Calculated properties

formula; symmetry; functional; remark; result
double perovskite OsYSr₂O₆; -; r²SCAN; -; magnetic moment 0.00 μB per formula unit
SrBa₄O₄; I4/m; r²SCAN; the magnetic order is undecided; net magnetic moment per f.u. 0.47 Bohr magnetons
scandium oxychloride; Pmmn; r²SCAN; -; magnetic moment 0.00 μB per formula unit
Y₃N₂Cl; P6₃/mmc; r²SCAN; -; total spin moment 0.00 μB/formula unit
manganese(II) thiocyanate; C2/m; r²SCAN+rVV10; -; total magnetic moment per formula unit 0.00 μB
V2H; C2/m; r²SCAN; -; total magnetic moment 0.00 μB per formula unit
TiPbO₄; P2₁2₁2; r²SCAN+rVV10; -; magnetic moment per formula unit 0.00 μB
Mn3Pb; P63/mmc; PBEsol; another spin order may be lower; total magnetic moment per formula unit 4.85 μB
Ni₂La₅SrN₆; P4/mmm; r²SCAN; the magnetic order is undecided; net magnetic moment per f.u. 0.00 Bohr magnetons
Al₁₆Rh₇Hf₆; Fm-3m; PBEsol; -; total spin moment 0.00 μB per formula unit
MoOs3; Pmm2; r²SCAN; -; magnetic moment per formula unit 0.00 μB
Bi₂PbSe₄; R-3m; HSE06+D3; -; magnetic moment 0.00 μB/formula unit
NbMnP₂; P-3m1; PBE; another spin order may be lower; total moment μ_tot 1.98 μB per formula unit
CuCrAs; P-62m; AM05; not the ground state; magnetic moment 3.85 μB/formula unit
NaMnHO; I212121; r²SCAN; -; magnetic moment 0.00 μB per formula unit
CdNaSb; Pnma; r²SCAN; -; magnetic moment per formula unit 0.00 μB